First-principles data

At the r2SCAN+SOC level, Pt₄Mn (I4/m, no. 87) shows an orbital moment per Pt atom (M ∥ c) of 0.008 μB.

At the r2SCAN+SOC level, Fe₂Nb (Fd3̄m, no. 227) shows a Nb orbital magnetic moment (spin quantization axis along a) of 0.002 μB and a Fe orbital magnetic moment (spin quantization axis along a) of 0.036 μB.

According to r2SCAN+SOC, Fe₂SrC₂ (I4/mmm, no. 139) has an orbital moment per Fe atom (M ∥ c) of 0.014 μB.

At the r2SCAN+SOC level, MnCrAs₂ (P3̄m1, no. 164) shows a μ_orb of Cr (spins ∥ [4 4̄ 1]) of -0.013 μB, a μ_orb of Mn (spins ∥ [4 4̄ 1]) of 0.014 μB, a μ_orb of As (spins ∥ [4 4̄ 1]) of 0.003 μB, a μ_orb of Cr (spins ∥ [110]) of -0.013 μB, a μ_orb of Mn (spins ∥ [110]) of 0.015 μB and a μ_orb of As (spins ∥ [110]) of 0.003 μB.

According to r2SCAN+SOC, Sn₆Fe₆Hf (P6/mmm, no. 191) has an orbital moment per Fe atom (M ∥ c) of 0.070 μB.

According to r2SCAN+SOC, Hf2CoIr (P4/mmm) has an orbital moment per Co atom (M ∥ c) of 0.072 μB and a Co orbital magnetic moment (spin quantization axis along a) of 0.072 μB.

According to r2SCAN+SOC, ZnMn₇N₂ (P4/mmm, no. 123) has an orbital moment per Zn atom (M ∥ c) of -0.002 μB, an orbital moment per N atom (M ∥ c) of -0.002 μB, a Zn orbital magnetic moment (spin quantization axis along a) of -0.003 μB and a N orbital magnetic moment (spin quantization axis along a) of -0.001 μB.

At the r2SCAN+SOC level, FeMgAs (P4/nmm, no. 129) shows an orbital moment per Fe atom (M ∥ c) of 0.058 μB and a Fe orbital magnetic moment (spin quantization axis along a) of 0.050 μB.

According to r2SCAN+SOC, PtPdBaO₆ (P312, no. 149) (remark: may be wrong, to judge by measurements) has an orbital moment per Pd atom (M ∥ c) of 0.045 μB, an orbital moment per Pt atom (M ∥ c) of 0.061 μB, an orbital moment per O atom (M ∥ c) of 0.013 μB, a μ_orb of Pd (spins ∥ [1 1̄ 0]) of 0.032 μB, a μ_orb of Pt (spins ∥ [1 1̄ 0]) of 0.102 μB and a μ_orb of O (spins ∥ [1 1̄ 0]) of 0.017 μB.

At the r2SCAN+SOC level, Fe₂ScGeC (Cmcm, no. 63) shows a m_orb(Fe) for M ∥ b of 0.052 μB.